{"formula": "Ta1 Zn4 Zr5", "sg": "P4/mmm, no. 123", "xc": "r2SCAN meta-GGA", "elastic stiffness constant C11 [GPa]": 131, "elastic stiffness constant C12 [GPa]": 122, "elastic stiffness constant C13 [GPa]": 101, "elastic stiffness constant C33 [GPa]": 138, "elastic stiffness constant C44 [GPa]": 76.8, "elastic stiffness constant C66 [GPa]": 65.4}
{"formula": "Ge1 La2 O2 S3", "sg": "Pnma, no. 62", "xc": "r2SCAN meta-GGA", "Pugh's ratio B/G": 1.77, "longitudinal elastic wave velocity (vl) [km/s]": 5.05, "transverse elastic wave velocity vt [km/s]": 2.87, "Debye-averaged speed of sound [km/s]": 3.19, "Debye temperature θD [K]": 351, "minimum lattice thermal conductivity [W/mK]": 0.82}
{"formula": "ordered Rb0.8K0.2F", "sg": "I4/m, no. 87", "xc": "r2SCAN meta-GGA", "energy above hull (E_hull) [meV/atom]": 5, "atomisation energy per atom [eV/atom]": 3.70, "density [g/cm³]": 3.65}
{"formula": "Ca2 Cr1 Mg1 O6", "sg": "I4/m, no. 87", "xc": "r2SCAN meta-GGA", "lowest zone-center optical phonon frequency (negative if imaginary) [cm^-1]": -79.08}
{"formula": "Hf1 La1 N1 O2", "sg": "I212121, no. 24", "xc": "r2SCAN meta-GGA", "electron band mass [m0]": 0.71}
{"formula": "Br2 La1 S2 Sb1", "sg": "P21/c, no. 14", "case": "F_S center, site 4e at 0.16 0.07 0.81", "xc": "r²SCAN+rVV10 with HSE06 band edges", "unpaired-electron count n_unp at a net charge of +1": 0.00, "unpaired-electron count n_unp at a net charge of 0": 1}
{"formula": "Eu1 N1 O4", "sg": "Aem2, no. 39", "xc": "r²SCAN+rVV10", "effective electron mass in the c direction [m0]": 10, "me* along b [m0]": 12}
{"formula": "Fe1 Mn2 Pt9", "sg": "P-3m1, no. 164", "xc": "MS-B86bl", "density of states within about 0.4 eV of the Fermi energy [states/eV per atom]": 0.715, "DOS spin polarization near EF [%]": 9.34, "largest on-site spin moment [Bohr magnetons]": 3.985}